orthorhombic YTeO (space group #64)
functional: r2SCAN+D3(BJ)
cell volume: 491.4 Å³
number of formula units Z: 8

tetragonal SrCrAs (space group #129)
functional: r²SCAN
cell volume V: 141.3 Å³
number of atoms in the cell: 6
volume per atom: 23.55 Å³

monoclinic Pb2Ge2SSeTe2 (space group #6)
functional: rev-vdW-DF2
unit-cell volume (8 atoms): 228.8 Å³

cubic Sr4In6O12Te (space group #217)
functional: LC-ωPBE
unit cell volume: 1061 Å³
number of atoms in the cell: 46
volume per atom: 23.07 Å³

YAuSi (space group Pnma)
functional: PBEsol
unit cell volume (12 atoms): 229.4 Å³

orthorhombic GaAl2B2P4N (space group #44)
functional: r²SCAN
unit-cell volume: 295.0 Å³
number of atoms in the cell: 20
volume per atom: 14.75 Å³

CaSnF6 (space group Fm-3m)
functional: r²SCAN
volume of the unit cell: 598.4 Å³
number of atoms in the cell: 32

orthorhombic Li2CdGeS4 (space group #31)
functional: LAK
unit cell volume: 348.8 Å³
number of atoms in the cell: 16